formula & space group & case & functional & result \\
\hline
Cu2S4TiZn & I-42m & temp. 300 K & r2SCAN & median heat-carrier MFP 110 nm; median group speed of heat-conducting phonon modes 2.3 km s⁻¹; median τ of heat-carrying phonons 44 ps \\
FeS4Zr2 & Cm & temp. 300 K & r2SCAN & median heat-carrier MFP 110 nm; median group speed of heat-conducting phonon modes 3.0 km s⁻¹; median τ of heat-carrying phonons 30 ps \\
GeO6Pt2 & C2/m & temp. 300 K & r²SCAN+rVV10 & median heat-carrier MFP 130 nm; median group speed of heat-conducting phonon modes 3.8 km s⁻¹; median τ of heat-carrying phonons 32 ps \\
AsOYZn & P4/nmm & temp. 300 K & r2SCAN & median heat-carrier MFP 15 nm; median group speed of heat-conducting phonon modes 2.6 km s⁻¹; median τ of heat-carrying phonons 6.5 ps \\
F6MnZn & P-31c & temp. 600 K & r²SCAN+U & median heat-carrier MFP 9.7 nm; median group speed of heat-conducting phonon modes 2.6 km s⁻¹; median τ of heat-carrying phonons 3.0 ps \\
wurtzite aluminum phosphide & - & temp. 600 K & r2SCAN & median heat-carrier MFP 76 nm; median group speed of heat-conducting phonon modes 4.2 km s⁻¹; median τ of heat-carrying phonons 15 ps \\
Ca3UO6 & R-3 & at 300 K & r2SCAN & median heat-carrier MFP 56 nm; median group speed of heat-conducting phonon modes 2.7 km s⁻¹; median τ of heat-carrying phonons 19 ps \\
Ni2B (dinickel boride) & I4/mcm & temp. 600 K & r2SCAN & median heat-carrier MFP 10 nm; median group speed of heat-conducting phonon modes 3.3 km s⁻¹; median τ of heat-carrying phonons 2.7 ps \\
Na2Zn(SeO4)2·2H2O & P-1 & temp. 300 K & r2SCAN & median heat-carrier MFP 7.8 nm; median group speed of heat-conducting phonon modes 2.5 km s⁻¹; median τ of heat-carrying phonons 3.2 ps \\
Cs3(B12H12)I & R-3m & at 300 K & r2SCAN & median heat-carrier MFP 3.6 nm; median group speed of heat-conducting phonon modes 1.4 km s⁻¹ \\
MgZnNiF6 & P-31c & at 600 K & r²SCAN+U & median heat-carrier MFP 15 nm; median group speed of heat-conducting phonon modes 3.1 km s⁻¹; median τ of heat-carrying phonons 3.7 ps \\
CrGa2S4 & P-1 & temp. 600 K & r²SCAN+rVV10 & median heat-carrier MFP 17 nm; median group speed of heat-conducting phonon modes 2.5 km s⁻¹; median τ of heat-carrying phonons 6.0 ps \\
AgAlGeSe4 & I-4 & temp. 600 K & r²SCAN+rVV10 & median heat-carrier MFP 24 nm; median group speed of heat-conducting phonon modes 1.7 km s⁻¹; median τ of heat-carrying phonons 13 ps \\
BaSiSr & Pnma & temp. 600 K & r2SCAN & median heat-carrier MFP 8.7 nm; median group speed of heat-conducting phonon modes 1.6 km s⁻¹; median τ of heat-carrying phonons 4.6 ps \\
InS (indium monosulfide) & Pnnm & temp. 300 K & r2SCAN & median heat-carrier MFP 92 nm; median group speed of heat-conducting phonon modes 1.9 km s⁻¹; median τ of heat-carrying phonons 43 ps \\
MnO8Sn2Sr2 & C2/m & temp. 600 K & r²SCAN+U & median heat-carrier MFP 35 nm; median group speed of heat-conducting phonon modes 3.0 km s⁻¹; median τ of heat-carrying phonons 10 ps \\
BaZnSi3O8 & P-1 & at 300 K & r2SCAN & median heat-carrier MFP 16 nm; median group speed of heat-conducting phonon modes 2.4 km s⁻¹; median τ of heat-carrying phonons 5.8 ps \\
Ba3Sc2O6 & I4/mmm & at 300 K & r2SCAN & median heat-carrier MFP 17 nm; median group speed of heat-conducting phonon modes 2.7 km s⁻¹; median τ of heat-carrying phonons 7.0 ps \\
Fe2RbSe3 & Cmcm & temp. 600 K & r²SCAN+rVV10 & median heat-carrier MFP 2.9 nm; median group speed of heat-conducting phonon modes 1.4 km s⁻¹; median τ of heat-carrying phonons 1.7 ps \\
BaSrSiO4 & P212121 & at 300 K & r2SCAN & median heat-carrier MFP 14 nm; median group speed of heat-conducting phonon modes 2.6 km s⁻¹; median τ of heat-carrying phonons 4.9 ps \\
YZrO3 & C2 & at 300 K & r2SCAN & median heat-carrier MFP 31 nm; median group speed of heat-conducting phonon modes 3.6 km s⁻¹; median τ of heat-carrying phonons 7.7 ps \\
Ba2Ca2Cu3HgO8 & P4/mmm & at 600 K & r2SCAN & median heat-carrier MFP 2.9 nm; median group speed of heat-conducting phonon modes 2.4 km s⁻¹; median τ of heat-carrying phonons 1.2 ps \\
ClO3PbV & Pnma & temp. 300 K & r²SCAN+rVV10 & median heat-carrier MFP 3.5 nm; median group speed of heat-conducting phonon modes 2.5 km s⁻¹; median τ of heat-carrying phonons 1.0 ps \\
F8HfV2 & C2/m & temp. 300 K & r²SCAN+U & median heat-carrier MFP 26 nm; median group speed of heat-conducting phonon modes 2.5 km s⁻¹; median τ of heat-carrying phonons 8.7 ps \\